Task: estimate the r²SCAN result for Na2HgSnS4 (sodium mercury tin sulfide) (I-4, tetragonal).
Answer: net magnetic moment μ 0.00 Bohr magnetons per atom

Task: estimate the r²SCAN result for TbCoH4 (terbium cobalt hydride) (Cmcm, orthorhombic).
Answer: dNN(Co–H) 1.63 Å and dNN(Tb–H) 2.27 Å